{"formula": "AgPSe3", "sg": "C2/m", "case": "electrons", "xc": "HSE06 + SOC", "Seebeck coefficient S at T = 600 K and doping concentration 1e+18 cm⁻³ [μV/K]": -672, "Seebeck coefficient S at T = 600 K and doping concentration 1e+19 cm⁻³ [μV/K]": -474, "Seebeck coefficient S at T = 600 K and doping concentration 1e+20 cm⁻³ [μV/K]": -285, "Seebeck coefficient S at T = 600 K and doping concentration 1e+21 cm⁻³ [μV/K]": -122}
{"formula": "VNbO4", "sg": "I-4m2", "case": "substitutional Sn on the Nb site (Sn_Nb), doped with 11.1% tin", "xc": "DFT-PBEsol", "density of electronic states g(E) within roughly 0.4 eV on either side of the Fermi level [states/eV per atom]": 0.517, "near-EF spin polarization [%]": 87.75, "net magnetic moment of the simulation cell (spin only) [Bohr magnetons]": 15.96, "largest atomic spin magnetic moment [Bohr magnetons]": 1.429}